Computed values

crystal, space group, functional, highest infrared-active longitudinal optical mode frequency [cm⁻¹]
RbYbI3, No. 62, r2SCAN and r2SCAN+rVV10, 131